Q: What does r²SCAN give for GeH6K2 (Fm-3m, #225)?
A: The D_calc is 2.15 g cm⁻³, the energy above the convex hull of competing phases is 86 meV/atom and the cohesive energy E_c is 2.26 eV atom⁻¹.

Task: estimate the r2SCAN+rVV10 and r2SCAN result for Ag3NbTe2Se2 (Cmm2).
Answer: highest longitudinal piezoelectric constant e 0.12 C/m², piezoelectric coefficient d_33 maximized over crystal orientation 6.5 pC/N, largest piezoelectric shear constant d 14.3 pC/N, absolute value of the hydrostatic piezoelectric modulus d_h 1.3 pC/N, maximum g_33 over all directions 105 mV m/N and max. thickness-mode k² 0.6 %